Computed values

When Cs2AmO2F4 in C2/m is calculated with r²SCAN, the total magnetic moment is 3.00 μB/formula unit. We ran r²SCAN on YZnAsO in P4/nmm and found that its magnetic moment is 0.00 μB per formula unit. When CaGe2O5 in Pbam is calculated with SCAN, the total spin moment is 0.00 μB per formula unit. When HfZrRe2Tc2 in R3m is calculated with r²SCAN, the total magnetic moment is 0.00 μB/formula unit.